Simulation summary

r²SCAN+SOC run on Ga2 In1 P2 Sb1 (Cm) finished: volume of the conventional unit cell (Z = 2) = 295.5 Å³, volume per atom = 24.62 Å³
r2SCAN meta-GGA run on Lu4BiO4Br (P-1) finished: conventional cell volume = 365.2 Å³, number of formula units Z = 2, volume per atom = 18.26 Å³
r2SCAN meta-GGA run on Al1 Cu1 Ta1 (Cmcm) finished: cell volume (Z = 8) = 343.7 Å³
r2SCAN meta-GGA run on C2 Nd1 Ni1 (Amm2) finished: unit cell volume (8 atoms) = 105.8 Å³
r2SCAN meta-GGA run on I4 Na4 S1 Sr1 (P4/nmm) finished: unit cell volume (Z = 2) = 640.0 Å³
r²SCAN+rVV10 run on Au1 Cl3 Rb1 (C2/m) finished: unit cell volume = 562.0 Å³, number of atoms in the cell = 20
r²SCAN+U run on Mn1 O6 Re1 Sr2 (Fm-3m) finished: cell volume = 514.4 Å³, number of formula units Z = 4
DFT (PBEsol) run on RuIrGe (P4/nmm) finished: unit-cell volume = 88.20 Å³, number of formula units Z = 2, volume per atom = 14.70 Å³
DFT (PBEsol) run on N3 Ti2 V1 (I4/mmm) finished: cell volume V = 108.2 Å³, number of formula units Z = 2, volume per atom = 9.019 Å³
r2SCAN meta-GGA run on MoReIrGe (F-43m) finished: conventional cell volume = 236.3 Å³, number of formula units Z = 4, volume per atom = 14.77 Å³
revPBE run on rock-salt rubidium chloride finished: unit cell volume (Z = 4) = 325.8 Å³
DFT-LDA run on tin carbide (SnC) (Fm-3m) finished: cell volume V = 107.2 Å³, number of atoms in the cell = 8, volume per atom = 13.40 Å³
r²SCAN+rVV10 run on L10 PtCd finished: cell volume V = 33.60 Å³, number of atoms in the cell = 2
HSE06 hybrid DFT run on Bi1 S1 Te1 Tl1 (R3m) finished: cell volume (hexagonal axes) = 377.0 Å³, number of atoms in the cell = 12
DFT (PBE) run on MgCdZn4O6 (P2/m) finished: unit cell volume = 127.9 Å³, number of atoms in the cell = 12
DFT (PBEsol) run on Ir4 Mg3 Zr1 (Im-3m) finished: unit-cell volume (Z = 2) = 244.8 Å³
r2SCAN meta-GGA run on Fe2VF6 (P42/mnm) finished: conventional cell volume (Z = 2) = 218.0 Å³
SevenNet-l3i5 (machine-learned potential) run on Ba1 O7 Sc4 (Pmmn) finished: unit-cell volume = 376.7 Å³, number of formula units Z = 2, volume per atom = 15.70 Å³
DFT (PBEsol) run on C4 Ta3 Ti1 (Pm-3m) finished: cell volume = 85.64 Å³, number of formula units Z = 1
DFT (PBEsol) run on PbSnSe2 (R-3m) finished: volume of the unit cell (hexagonal axes, Z = 3) = 328.3 Å³
PET-OMat-S (machine-learned potential) run on Al1 C2 Cr4 Ge1 (P-6m2) finished: volume of the unit cell = 89.38 Å³, number of formula units Z = 1
r2SCAN meta-GGA run on ordered In1.5Ga0.5O3 (R-3) finished: unit cell volume (hexagonal axes) = 732.0 Å³, number of atoms in the cell = 60, volume per atom = 12.20 Å³
r²SCAN+rVV10 run on AgAlSiSe4 (I-4) finished: unit-cell volume (14 atoms) = 338.7 Å³
DFT (PBEsol) run on Fe1 Pd4 Pt4 (C2/m) finished: conventional cell volume = 260.9 Å³, number of atoms in the cell = 18